Computed values

melt-quenched amorphous Hf₁₂.₅Al₂₅O₆₂.₅, Cd replacing Hf, averaged over sites by hybrid DFT (HSE06) (remark: this method missed its lab check; a learned potential made the glass; only 2 of 6 sites gave a value) => Et − EV, vertical transition -1 → 0 0.06 eV, Ec − E_vert(-1→0) 5.75 eV
melt-quenched amorphous Ta₂₈.₅₇O₇₁.₄₃, Pd replacing Ta, averaged over sites by hybrid DFT (HSE06) (remark: this method missed its lab check; a learned potential made the glass) => Et − EV, vertical transition -2 → -1 0.71 eV, Ec − E_vert(-2→-1) 4.17 eV, Et − EV, vertical transition -2 → -3 3.86 eV, Ec − E_vert(-2→-3) 1.02 eV, Et − EV, vertical transition -3 → -2 1.23 eV, Ec − E_vert(-3→-2) 3.66 eV
melt-quenched amorphous Si₄₀N₄₀O₂₀, Mo replacing Si, averaged over sites by hybrid DFT (HSE06) (remark: this method missed its lab check in oxides; a learned potential made the glass) => Et − EV, vertical transition +2 → +1 1.56 eV, Ec − E_vert(+2→+1) 3.21 eV, Et − EV, vertical transition +1 → 0 2.55 eV, Ec − E_vert(+1→0) 2.14 eV, Et − EV, vertical transition 0 → +1 0.63 eV, Ec − E_vert(0→+1) 4.05 eV